Calculated properties

KTaO3 (Pm-3m); DFT-PBEsol (remark: without LO-TO splitting); highest-frequency Γ mode without LO–TO splitting 532 1/cm [measured: highest zone-centre phonon = 838 cm⁻¹ (cubic perovskite, 232 K, infrared reflectance)]
Li₃Cr₂MoO₆ (C2/m, no. 12); DFT-r2SCAN (remark: the magnetic order is undecided); net spin moment 0.25 μB per atom